First-principles data

Calculations on 1L-MoS2/1L-GeH with r²SCAN+rVV10 with HSE06 band edges yield an Ec(top layer) - Ec(bottom layer) of -1.02 eV.
Calculations on SrFI on MgPSe3 with r²SCAN+rVV10 with HSE06 band edges yield an Ec(top layer) - Ec(bottom layer) of 1.77 eV.